Calculated properties

MACE-MPA-0 (machine-learned potential) predicts that Ca2HfPbO6 [P4/mmm, no. 123] has a unit cell volume (10 atoms) of 144.8 Å³ and a volume per atom of 14.48 Å³. Stillinger-Weber (force field) predicts that Cd4HgS4Te [Imm2, no. 44] has a cell volume V of 530.5 Å³ and a number of formula units Z of 2. r2SCAN+rVV10 predicts that ThReI [R-3m, no. 166] has a conventional cell volume (hexagonal axes) of 557.6 Å³ and a number of formula units Z of 6. r²SCAN gives NiMo3Al2B4 [Cm, no. 8] a unit-cell volume of 215.6 Å³ and a number of atoms in the cell of 20. TM predicts that TaPt6Pb [P4/mmm, no. 123] has a volume of the unit cell of 129.8 Å³, a number of formula units Z of 1 and a volume per atom of 16.22 Å³. r²SCAN gives Ti2CO [I4_1/amd, no. 141] a unit-cell volume (16 atoms) of 160.2 Å³. Stillinger-Weber (force field) predicts that ordered Cd0.5Hg0.5S [Pmn2_1, no. 31] has a volume of the conventional unit cell of 199.9 Å³ and a number of atoms in the cell of 8. GGA-PBEsol gives Pb6S5 [C2/m] a conventional cell volume of 587.4 Å³, a number of atoms in the cell of 22 and a volume per atom of 26.70 Å³. AM05 gives KBaSb [P4/nmm, no. 129] a unit-cell volume of 287.7 Å³ and a number of atoms in the cell of 6. LDA gives Ba2TiSnO6 [P4/mmm, no. 123] a cell volume V (Z = 1) of 130.0 Å³. MACE-MPA-0+D3(BJ) (machine-learned potential) predicts that GaAl2Sb3 [P3m1, no. 156] has a unit cell volume of 173.1 Å³, a number of atoms in the cell of 6 and a volume per atom of 28.85 Å³. PET-OMat-S (machine-learned potential) predicts that AlBAsSb [R3m] (remark: doubtful: it relaxed to a cell whose proportions differ from the given one's by over 8%) has a cell volume (hexagonal axes, 12 atoms) of 250.2 Å³. r2SCAN+rVV10 predicts that PbZr4S8 [R-3m, no. 166] has a unit-cell volume (hexagonal axes) of 958.6 Å³, a number of formula units Z of 3 and a volume per atom of 24.58 Å³. PET-OMat-S (machine-learned potential) gives HfTi2VSi4 [Pmmm, no. 47] a conventional cell volume (8 atoms) of 120.2 Å³. r²SCAN predicts that HfZr2N3 [R-3m, no. 166] has a cell volume (hexagonal axes) of 214.7 Å³, a number of atoms in the cell of 18 and a volume per atom of 11.93 Å³. r²SCAN gives Zr2PbB [R-3m] a cell volume (hexagonal axes) of 240.0 Å³ and a number of formula units Z of 3.